Computed values

crystal	space group	method	result
LaRbSeS	R3m, rhombohedral	r2SCAN+rVV10	rms vibrational amplitude of rubidium in the c direction at 298 K 0.117 Å; rms vibrational amplitude of rubidium in a direction perpendicular to c at 298 K 0.138 Å; rms vibrational amplitude of lanthanum in the c direction at 298 K 0.107 Å; rms vibrational amplitude of lanthanum in a direction perpendicular to c at 298 K 0.087 Å; rms vibrational amplitude of selenium in the c direction at 298 K 0.105 Å; rms vibrational amplitude of selenium in a direction perpendicular to c at 298 K 0.103 Å
monoclinic double perovskite HoSr2SbO6	-	r2SCAN	rms displacement u_rms of Sb along [100] at T = 298 K 0.052 Å; u_rms(Sb) along b at 298 K 0.052 Å; rms vibrational amplitude of antimony in the c direction at 298 K 0.051 Å; rms displacement u_rms of O along [100] at T = 298 K 0.087 Å; u_rms(O) along b at 298 K 0.091 Å; rms vibrational amplitude of oxygen in the c direction at 298 K 0.088 Å
Y2NiTiO6	P21/c	r2SCAN+U	rms displacement u_rms of Y along [100] at T = 298 K 0.071 Å; u_rms(Y) along b at 298 K 0.063 Å; rms vibrational amplitude of yttrium in the c direction at 298 K 0.072 Å; rms displacement u_rms of Ni along [100] at T = 298 K 0.063 Å; u_rms(Ni) along b at 298 K 0.062 Å; rms vibrational amplitude of nickel in the c direction at 298 K 0.061 Å
Bi2TeS2	R3m, rhombohedral	r2SCAN+rVV10	rms vibrational amplitude of bismuth in the c direction at 298 K 0.125 Å; rms vibrational amplitude of bismuth in a direction perpendicular to c at 298 K 0.108 Å; rms vibrational amplitude of tellurium in the c direction at 298 K 0.112 Å; rms vibrational amplitude of tellurium in a direction perpendicular to c at 298 K 0.107 Å; rms vibrational amplitude of sulfur in the c direction at 298 K 0.115 Å; rms vibrational amplitude of sulfur in a direction perpendicular to c at 298 K 0.116 Å
Bi2Sr3Te2S4	R-3m, rhombohedral	r2SCAN+rVV10	rms vibrational amplitude of strontium in the c direction at 298 K 0.100 Å; rms vibrational amplitude of strontium in a direction perpendicular to c at 298 K 0.091 Å; rms vibrational amplitude of bismuth in the c direction at 298 K 0.132 Å; rms vibrational amplitude of bismuth in a direction perpendicular to c at 298 K 0.111 Å; rms vibrational amplitude of tellurium in the c direction at 298 K 0.116 Å; rms vibrational amplitude of tellurium in a direction perpendicular to c at 298 K 0.105 Å
CuPtPS2	Cmc21	r2SCAN	rms displacement u_rms of P along [100] at T = 298 K 0.063 Å; u_rms(P) along b at 298 K 0.065 Å; rms vibrational amplitude of phosphorus in the c direction at 298 K 0.062 Å; rms displacement u_rms of S along [100] at T = 298 K 0.075 Å; u_rms(S) along b at 298 K 0.069 Å; rms vibrational amplitude of sulfur in the c direction at 298 K 0.073 Å
MnZr4P6O24	R-3, rhombohedral	r2SCAN+U	rms vibrational amplitude of oxygen in the c direction at 298 K 0.111 Å; rms vibrational amplitude of oxygen in a direction perpendicular to c at 298 K 0.109 Å
AgGaAl4S8	P-42m	r2SCAN	rms vibrational amplitude of sulfur in the c direction at 298 K 0.100 Å; rms vibrational amplitude of sulfur in a direction perpendicular to c at 298 K 0.101 Å
famatinite Cu3SbS4	I-42m	r2SCAN	rms vibrational amplitude of copper in the c direction at 298 K 0.125 Å; rms vibrational amplitude of copper in a direction perpendicular to c at 298 K 0.124 Å; rms vibrational amplitude of antimony in the c direction at 298 K 0.089 Å; rms vibrational amplitude of antimony in a direction perpendicular to c at 298 K 0.091 Å; rms vibrational amplitude of sulfur in the c direction at 298 K 0.099 Å; rms vibrational amplitude of sulfur in a direction perpendicular to c at 298 K 0.100 Å
Zn2AgF5	Cmcm, orthorhombic	r2SCAN	rms displacement u_rms of Ag along [100] at T = 298 K 0.106 Å; u_rms(Ag) along b at 298 K 0.167 Å; rms vibrational amplitude of silver in the c direction at 298 K 0.175 Å; rms displacement u_rms of Zn along [100] at T = 298 K 0.094 Å; u_rms(Zn) along b at 298 K 0.110 Å; rms vibrational amplitude of zinc in the c direction at 298 K 0.100 Å
DySCl	P2_1/c, monoclinic	r2SCAN	rms displacement u_rms of Cl along [100] at T = 298 K 0.113 Å; u_rms(Cl) along b at 298 K 0.141 Å; rms vibrational amplitude of chlorine in the c direction at 298 K 0.135 Å
NdCrS3	Pnma	r2SCAN	rms displacement u_rms of Nd along [100] at T = 298 K 0.086 Å; u_rms(Nd) along b at 298 K 0.066 Å; rms vibrational amplitude of neodymium in the c direction at 298 K 0.080 Å; rms displacement u_rms of Cr along [100] at T = 298 K 0.074 Å; u_rms(Cr) along b at 298 K 0.072 Å; rms vibrational amplitude of chromium in the c direction at 298 K 0.070 Å
RuCuF6	P-1, triclinic	r2SCAN	rms displacement u_rms of F along [100] at T = 298 K 0.115 Å; u_rms(F) along b at 298 K 0.115 Å; rms vibrational amplitude of fluorine in the c direction at 298 K 0.117 Å
Er2CuS2O14Te2	P-1, triclinic	r2SCAN	rms displacement u_rms of Te along [100] at T = 298 K 0.071 Å; u_rms(Te) along b at 298 K 0.080 Å; rms vibrational amplitude of tellurium in the c direction at 298 K 0.078 Å; rms displacement u_rms of S along [100] at T = 298 K 0.083 Å; u_rms(S) along b at 298 K 0.077 Å; rms vibrational amplitude of sulfur in the c direction at 298 K 0.077 Å
Ni2P2Se3S3	P1, triclinic	r2SCAN+rVV10	rms displacement u_rms of Se along [100] at T = 298 K 0.091 Å; u_rms(Se) along b at 298 K 0.088 Å; rms vibrational amplitude of selenium in the c direction at 298 K 0.110 Å; rms displacement u_rms of S along [100] at T = 298 K 0.085 Å; u_rms(S) along b at 298 K 0.088 Å; rms vibrational amplitude of sulfur in the c direction at 298 K 0.109 Å
AgBa2O2F	R-3m, rhombohedral	r2SCAN	rms vibrational amplitude of fluorine in the c direction at 298 K 0.142 Å; rms vibrational amplitude of fluorine in a direction perpendicular to c at 298 K 0.176 Å
MgSnP2O8	C2/m, monoclinic	r2SCAN	rms displacement u_rms of P along [100] at T = 298 K 0.060 Å; u_rms(P) along b at 298 K 0.057 Å; rms vibrational amplitude of phosphorus in the c direction at 298 K 0.068 Å; rms displacement u_rms of O along [100] at T = 298 K 0.080 Å; u_rms(O) along b at 298 K 0.080 Å; rms vibrational amplitude of oxygen in the c direction at 298 K 0.081 Å
PrSc3B4O12	C2/c, monoclinic	r2SCAN	rms displacement u_rms of B along [100] at T = 298 K 0.077 Å; u_rms(B) along b at 298 K 0.070 Å; rms vibrational amplitude of boron in the c direction at 298 K 0.080 Å; rms displacement u_rms of O along [100] at T = 298 K 0.097 Å; u_rms(O) along b at 298 K 0.089 Å; rms vibrational amplitude of oxygen in the c direction at 298 K 0.100 Å
SnCa2O4	Pbam, orthorhombic	r2SCAN	rms displacement u_rms of Ca along [100] at T = 298 K 0.068 Å; u_rms(Ca) along b at 298 K 0.083 Å; rms vibrational amplitude of calcium in the c direction at 298 K 0.068 Å; rms displacement u_rms of Sn along [100] at T = 298 K 0.061 Å; u_rms(Sn) along b at 298 K 0.058 Å; rms vibrational amplitude of tin in the c direction at 298 K 0.055 Å
Sr4OBr6	P63mc	r2SCAN+rVV10	rms vibrational amplitude of strontium in the c direction at 298 K 0.119 Å; rms vibrational amplitude of strontium in a direction perpendicular to c at 298 K 0.120 Å; rms vibrational amplitude of oxygen in the c direction at 298 K 0.109 Å; rms vibrational amplitude of oxygen in a direction perpendicular to c at 298 K 0.103 Å; rms vibrational amplitude of bromine in the c direction at 298 K 0.134 Å; rms vibrational amplitude of bromine in a direction perpendicular to c at 298 K 0.129 Å
Pr2O2CN2	P-3m1, trigonal	r2SCAN	rms vibrational amplitude of nitrogen in the c direction at 298 K 0.083 Å; rms vibrational amplitude of nitrogen in a direction perpendicular to c at 298 K 0.117 Å
Li12Na2KCsSi4O16	I4/m, tetragonal	r2SCAN	rms vibrational amplitude of lithium in the c direction at 298 K 0.102 Å; rms vibrational amplitude of lithium in a direction perpendicular to c at 298 K 0.153 Å; rms vibrational amplitude of silicon in the c direction at 298 K 0.072 Å; rms vibrational amplitude of silicon in a direction perpendicular to c at 298 K 0.072 Å; rms vibrational amplitude of oxygen in the c direction at 298 K 0.087 Å; rms vibrational amplitude of oxygen in a direction perpendicular to c at 298 K 0.107 Å
MgNa4Si2Se6	C2, monoclinic	r2SCAN	rms displacement u_rms of Na along [100] at T = 298 K 0.153 Å; u_rms(Na) along b at 298 K 0.157 Å; rms vibrational amplitude of sodium in the c direction at 298 K 0.154 Å; rms displacement u_rms of Mg along [100] at T = 298 K 0.120 Å; u_rms(Mg) along b at 298 K 0.118 Å; rms vibrational amplitude of magnesium in the c direction at 298 K 0.130 Å
SnGe3O8	Immm, orthorhombic	r2SCAN	rms displacement u_rms of O along [100] at T = 298 K 0.057 Å; u_rms(O) along b at 298 K 0.068 Å; rms vibrational amplitude of oxygen in the c direction at 298 K 0.072 Å